When fcc palladium(110)/orthorhombic zirconium pentatelluride (010) is calculated with r2SCAN+rVV10, the ideal work of separation is 1.94 J m-2, the shortest film–substrate distance is 2.55 Å and the contact potential difference is 0.261 eV. We ran r2SCAN+rVV10 on Pm-3m Ni3Si(110) on P-3m1 Nd2O2S(0001) (remark: this method failed a lab check: work of separation) and found that its ideal work of separation is 2.25 J m-2. We ran r2SCAN+rVV10 on α-W(110)/cubic CoGa(110) and found that its ideal work of separation is 4.83 J m-2, its shortest film–substrate distance is 2.55 Å and its contact potential difference is -0.257 eV. When I4/mcm AgAuF4(100) on Pm-3m SrTiO3(100) is calculated with r2SCAN+rVV10, the ideal work of separation is 0.961 J m-2 and the shortest film–substrate distance is 2.31 Å. When α-Ta(100)/orthorhombic AlInN₂(010) [wurtzite (10-10)] is calculated with r2SCAN+rVV10 (remark: this method failed a lab check: work of separation), the ideal work of separation is 3.17 J m-2. When hexagonal strontium(0001)/monoclinic hafnium triselenide (001) is calculated with r2SCAN+rVV10 (remark: this method failed a lab check: work of separation), the ideal work of separation is 2.05 J m-2. When rhombohedral RbLaS₂(101̄4)/trigonal platinum disulfide (0001) is calculated with r2SCAN+rVV10, the ideal work of separation is 0.38 J m-2, the shortest film–substrate distance is 3.28 Å and the interfacial dipole shift is -0.75 eV. We ran r2SCAN+rVV10 on fcc platinum(111)/rhombohedral germanium telluride (112̄0) (remark: this method failed a lab check: work of separation) and found that its ideal work of separation is 2.40 J m-2. When R3m Sb2TeSe2(0001) on I41/a SrMoO4(101) is calculated with r2SCAN+rVV10, the ideal work of separation is 0.32 J m-2 and the shortest film–substrate distance is 3.07 Å. We ran r2SCAN+rVV10 on tetragonal copper gallium telluride (103)/monoclinic alumina(100) and found that its ideal work of separation is 0.28 J m-2, its shortest film–substrate distance is 2.07 Å and its interfacial dipole shift is 0.29 eV. We ran r2SCAN+rVV10 on Pm-3m ErMg(100) on Pmn21 AgCu2PS4(010) (remark: this method failed a lab check: work of separation) and found that its ideal work of separation is 4.03 J m-2. We ran r2SCAN+rVV10 on F-43m AlAs(110) on Cmc21 BaMgF4(010) and found that its ideal work of separation is 0.92 J m-2, its shortest film–substrate distance is 1.89 Å and its interfacial dipole shift is 1.77 eV.